DFT results

Formula; Symmetry; Case; Theory; Seebeck coefficient at 600 K and a carrier concentration of 1e+18 cm⁻³ [μV/K]; Seebeck coefficient at 600 K and a carrier concentration of 1e+19 cm⁻³ [μV/K]; Seebeck coefficient at 600 K and a carrier concentration of 1e+20 cm⁻³ [μV/K]
magnesium sulphide; R3m; electrons; r2SCAN + SOC; -420; -228; -79